DFT results

At the r2SCAN level, SrMgAg2 in Pnma shows a conventional cell volume of 407.7 Å³ and a number of atoms in the cell of 16. According to r2SCAN+D4, α-Bi2O5Se in Aem2, orthorhombic has a volume of the conventional unit cell (64 atoms) of 1016 Å³. At the GFN1-xTB (tight binding) level, Ir7Zr in Fm-3m, cubic shows a cell volume V of 526.0 Å³ and a number of formula units Z of 4. At the r2SCAN level, BiGd4SbS4 in P4/mmm, tetragonal shows a volume of the conventional unit cell (10 atoms) of 281.4 Å³. According to r2SCAN+rVV10, SnLiSi3P4 in C2/m, monoclinic has a unit cell volume of 745.2 Å³ and a number of atoms in the cell of 36. At the PBEsol level, Ir3PdCa2Ge2P2 in C2, monoclinic shows a unit-cell volume of 336.5 Å³ and a number of formula units Z of 2. According to r2SCAN, Zn2Pb2CdSe5 in R3m, rhombohedral has a volume of the unit cell (hexagonal axes, Z = 3) of 890.1 Å³. At the r2SCAN level, NiFeSrAs2 in I-4m2, tetragonal shows a unit-cell volume of 189.8 Å³, a number of formula units Z of 2 and a volume per atom of 18.98 Å³. At the r2SCAN level, Ta2Au2Ge in P4/n shows a volume of the conventional unit cell of 868.0 Å³, a number of formula units Z of 10 and a volume per atom of 17.36 Å³. According to PBEsol, Ca4Ag2ZnGa in R-3m has a conventional cell volume (hexagonal axes) of 573.3 Å³ and a number of atoms in the cell of 24. At the PBEsol level, Cu3YSe3 in R-3, rhombohedral shows a volume of the unit cell (hexagonal axes) of 796.5 Å³ and a number of atoms in the cell of 42. According to LDA, TeAsCl in P6_3mc, hexagonal has a unit-cell volume of 152.0 Å³, a number of formula units Z of 2 and a volume per atom of 25.33 Å³.